Computed values

DFT (r2SCAN) gives InRhTiO5 (space group P-1) a volume of the conventional unit cell (Z = 2) of 187.8 Å³. DFT (LDA) gives KMg7 intermetallic (space group P-6m2) a cell volume (Z = 1) of 199.3 Å³. DFT (PBE) gives PbVS3 (lead vanadium sulfide) (space group P63/mmc) a conventional cell volume (Z = 2) of 206.3 Å³. HSEsol predicts that ZrNb3C4 (zirconium niobium carbide) (space group Pmmm) has a cell volume (8 atoms) of 90.27 Å³ and a volume per atom of 11.28 Å³. r2SCAN+rVV10 gives Hf3P4 (hafnium phosphide) (space group Amm2) a unit cell volume of 2444 Å³, a number of formula units Z of 20 and a volume per atom of 17.46 Å³. DFT (PBEsol) predicts that K5Ba2Sb3 (space group I4/mmm) has a cell volume V (Z = 2) of 857.5 Å³ and a volume per atom of 42.88 Å³. PET-MAD-S 1.6 (machine-learned potential) predicts that HfTi2N3 (hafnium titanium nitride) (space group P-3m1) has a cell volume of 61.69 Å³, a number of formula units Z of 1 and a volume per atom of 10.28 Å³. DFT (r2SCAN) gives BaSr2O3 (barium strontium oxide) (space group C2/c) a unit cell volume of 444.9 Å³, a number of formula units Z of 4 and a volume per atom of 18.54 Å³. SevenNet-l3i5 (machine-learned potential) gives CaRh2In intermetallic (space group R-3m) a cell volume V (hexagonal axes, Z = 3) of 259.0 Å³. hybrid DFT (HSE06) gives Tl2O6BrCl (space group R3m) a unit cell volume (hexagonal axes) of 580.3 Å³ and a number of atoms in the cell of 30. DFT (r2SCAN) predicts that BaSrGa4O8 (barium strontium gallium oxide) (space group P-31m) has a unit-cell volume of 203.9 Å³ and a number of atoms in the cell of 14. PET-OMat-S (machine-learned potential) gives Ni4Al intermetallic (space group I4/m) a unit-cell volume (10 atoms) of 111.6 Å³. DFT (LDA) gives GaSi2P (space group I-42d) a volume of the conventional unit cell of 314.3 Å³ and a number of atoms in the cell of 16. MACE-MPA-0 (machine-learned potential) predicts that CsBaI3 (cesium barium iodide) (space group Cmcm) has a cell volume V of 1100 Å³ and a number of atoms in the cell of 20. PET-MAD-S 1.6 (machine-learned potential) gives Mg3SnSe4 (magnesium tin selenide) (space group I-42m) a volume of the conventional unit cell of 463.4 Å³ and a number of atoms in the cell of 16. PBE+D3(BJ) predicts that Sn3S4Se2 (space group P3m1) has a unit cell volume of 210.8 Å³ and a number of formula units Z of 1. hybrid DFT (HSE06) gives diamond-cubic Ge a cell volume of 183.5 Å³ and a number of atoms in the cell of 8. DFT (r2SCAN) gives YGeTaO6 (space group P312) a unit cell volume of 109.7 Å³ and a number of formula units Z of 1. DFT (PBEsol) gives TaCo5 intermetallic (space group Cmmm) a volume of the unit cell (Z = 2) of 135.2 Å³. SevenNet-l3i5 (machine-learned potential) predicts that SnCd2SiAs4 (space group I-4) has a cell volume V of 433.9 Å³ and a number of formula units Z of 2. AM05 gives ordered Al0.2Ga0.8 (space group P4/nbm) a volume of the conventional unit cell (10 atoms) of 182.4 Å³ and a volume per atom of 18.24 Å³. DFT (r2SCAN) predicts that Ta5Nb2Ni6 intermetallic (space group R-3m) has a conventional cell volume (hexagonal axes, Z = 3) of 556.1 Å³ and a volume per atom of 14.26 Å³. DFT (r2SCAN) predicts that Rb2BaSnO4 (rubidium barium tin oxide) (space group I-4) has a unit cell volume (Z = 2) of 366.2 Å³ and a volume per atom of 22.89 Å³. PBEsol+D3 gives GeBiTe3 (space group P-31m) a volume of the unit cell of 313.8 Å³ and a number of formula units Z of 2. PET-MAD-S 1.6 (machine-learned potential) predicts that Ca4GaSb (calcium gallium antimonide) (space group P4/mmm) has a unit cell volume (6 atoms) of 202.8 Å³ and a volume per atom of 33.79 Å³. vdW-DF3-opt2 predicts that Cs3Cu8Sb4 (cesium copper antimonide) (space group C2/m) has a unit cell volume (Z = 2) of 788.7 Å³ and a volume per atom of 26.29 Å³. r2SCAN+rVV10 gives Sr3ScBi3 (space group C2/m) a conventional cell volume (28 atoms) of 1083 Å³. DFT (PBEsol) gives 1T-CrTe2 (space group P-3m1) a unit cell volume (Z = 1) of 72.90 Å³ and a volume per atom of 24.30 Å³. r2SCAN+rVV10 gives Sr2SbCl (space group I41/amd) a conventional cell volume (16 atoms) of 543.7 Å³ and a volume per atom of 33.98 Å³. DFT (LDA) gives skutterudite CoSb3 a cell volume V (Z = 8) of 718.8 Å³ and a volume per atom of 22.46 Å³. DFT (r2SCAN) predicts that VSn2O6 (vanadium tin oxide) (space group P42/mnm) (remark: not the ground state) has a volume of the conventional unit cell (Z = 2) of 204.4 Å³. PBE+D3(BJ) gives PtTe (platinum telluride) (space group P63/mmc) a volume of the unit cell of 85.53 Å³ and a number of formula units Z of 2.